DFT results

Task: estimate the DFT (r2SCAN) result for ZrMn₃Sb₈ (space group R3̄, No. 148).
Answer: net magnetic moment μ 0.77 μ_B/atom

Q: What does r²SCAN+rVV10 give for RbKTi₄W₁₀Bi₂ (space group P4/nmm, No. 129) (remark: the magnetic order is undecided)?
A: The net magnetic moment μ is 0.11 μ_B/atom.

Task: estimate the DFT (r2SCAN) result for Ti₂V₂Al (space group C2/m, No. 12).
Answer: net magnetic moment μ 0.00 μ_B/atom

Task: estimate the DFT (r2SCAN) result for Ca₃Cr₃N₅ (space group P1̄, No. 2).
Answer: net magnetic moment μ 0.00 μ_B/atom

Q: What does DFT (r2SCAN) give for Zr₈O₃N (space group C2/m, No. 12)?
A: The net magnetic moment μ is 0.00 μ_B/atom.

Q: What does HISS give for the (1 0 0) face of CoIn₂ (space group Fddd, No. 70) (6.4 Å film)?
A: The net magnetic moment μ is 0.58 μ_B/atom.

Task: estimate the DFT (PBEsol) result for LiCo₃C (space group Pm3̄m, No. 221).
Answer: net magnetic moment μ 0.40 μ_B/atom

Q: What does DFT (r2SCAN) give for MoCoGe (space group Pnma, No. 62)?
A: The net magnetic moment μ is 0.34 μ_B/atom.

Q: What does r²SCAN+U give for Fr₂NaPuCl₆ (space group Fm3̄m, No. 225)?
A: The net magnetic moment μ is 0.50 μ_B/atom.

Task: estimate the DFT (r2SCAN) result for Sr₂Cu₃O₅ (space group Cmmm, No. 65).
Answer: net magnetic moment μ 0.00 μ_B/atom

Task: estimate the DFT-LDA result for MnIrO₄ (space group P2/m, No. 10).
Answer: net magnetic moment μ 0.41 μ_B/atom

Q: What does OFR2 give for MoMnIrGe (space group F-43m) (remark: doubtful)?
A: The net magnetic moment μ is 0.53 μ_B/atom.

Task: estimate the DFT-LDA result for a sheet of CoCrS2Br2 (+2% uniaxial strain along a shortest lattice vector).
Answer: net magnetic moment μ 0.50 μ_B/atom

Task: estimate the DFT (r2SCAN) result for La3Rh2Pt (space group P21/m).
Answer: net magnetic moment μ 0.00 μ_B/atom

Q: What does DFT (r2SCAN) give for MgTi₅Zn₆ (space group Immm, No. 71)?
A: The net magnetic moment μ is 0.00 μ_B/atom.

Task: estimate the HSE06+D3(BJ) result for TiPt₂Se₄Te₂ (space group P3̄m1, No. 164) (-1% uniaxial strain along [11-20]).
Answer: net magnetic moment μ 0.03 μ_B/atom

Task: estimate the optB88-vdW result for Mn3Fe3Co2Ni2 (space group P4mm) (remark: doubtful).
Answer: net magnetic moment μ 0.79 μ_B/atom

Q: What does DFT (r2SCAN) give for Mo₃GaC₂ (space group R3̄m, No. 166)?
A: The net magnetic moment μ is 0.00 μ_B/atom.

Q: What does DFT (PBEsol) give for Cr₂Cu₂SbS₆ (space group C2/m, No. 12) (spins 120° spiral)?
A: The net magnetic moment μ is 0.00 μ_B/atom.

Q: What does DFT (r2SCAN) give for CdFe₂Te₄ (space group Pc, No. 7)?
A: The net magnetic moment μ is 0.00 μ_B/atom.

Q: What does r²SCAN+U give for Sr2NiPaO6 (space group C2/m)?
A: The net magnetic moment μ is 0.10 μ_B/atom.

Q: What does vdW-DF2 give for CrSiO₃ (space group Pmma, No. 51) (spins 120° spiral)?
A: The net magnetic moment μ is 0.00 μ_B/atom.

Task: estimate the DFT (r2SCAN) result for MnNi₅Fe₂ (space group I4/mmm, No. 139) (-2% biaxial strain in the (001) plane).
Answer: net magnetic moment μ 1.53 μ_B/atom

Q: What does DFT (r2SCAN) give for FeCo2 (space group P2/m)?
A: The net magnetic moment μ is 2.21 μ_B/atom.